Computed values

Task: estimate the r²SCAN with spin–orbit coupling result for BiMgTeO6 [P-31c] (remark: The undoped crystal's own electrons and holes change the coefficient by 10 μV/K or more up to 10²¹ per cm³ at 300 K, up to 10²¹ at 600 K and up to 10²¹ at 900 K, and the second set's often at heavier doping and lower temperature too. Those values hang on the overlap, and on giving electrons and holes the same relaxation time. r2SCAN can close a real gap. HSE06 gives these bands no gap).
Answer: undoped Seebeck coefficient (a, 300 K) -3 μV/K, undoped Seebeck coefficient (a, 600 K) 4 μV/K, undoped Seebeck coefficient (a, 900 K) 10 μV/K, undoped Seebeck coefficient (c, 300 K) 11 μV/K, undoped Seebeck coefficient (c, 600 K) 10 μV/K and undoped Seebeck coefficient (c, 900 K) 13 μV/K

Task: estimate the HSE06+D3 result for brown phase BaNd$_{2}$CuO$_{5}$.
Answer: static permittivity 19
When it is measured, the static permittivity is 22.1 (ceramic, microwave frequency).

Task: estimate the r²SCAN+rVV10 result for CdS2 [P-421m].
Answer: density 4.54 g/cm³, energy above competing phases 113 meV/atom and cohesive energy 2.91 eV/atom

Task: estimate the OFR2 result for neutral Sr$_{\mathrm{Nb}}$ in strontium niobium oxide (Sr$_{3}$Nb$_{4}$O$_{12}$) [Im-3] (38-atom cell, from the pure elements) (remark: doubtful: it includes the strain energy of another functional's geometry).
Answer: defect formation energy 1.3 eV

Q: What does sX-LDA give for the Mn-Al-Sn compound MnAlSn [I4mm]?
A: The theoretical band gap is 0.6 eV.

Task: estimate the r²SCAN result for yttrium tungsten oxide (Y$_{2}$WO$_{6}$) [P4$_{2}$/mnm].
Answer: mean Bader charge (Y) 2.28 e, mean Bader charge (W) 3.20 e and mean Bader charge (O) -1.29 e

Q: What does r²SCAN give for Sc2C [P-3m1]?
A: The mean on site force constant (Sc) is 147 N/m and the mean on site force constant (C) is 151 N/m.

Task: estimate the HSE03 result for the Nb-Fe-Co compound Nb$_{2}$Fe$_{3}$Co [R-3m] (remark: doubtful).
Answer: lowest optical phonon at the zone centre (negative if imaginary) 155.5 cm⁻¹